DFT results

| crystal | symmetry | system | functional | surface energy [J/m2] |
|---|---|---|---|---|
| Ba2PN3 | P-1 | (001)-oriented surface, 18.8-Å-thick slab | HSE06 | 0.80 |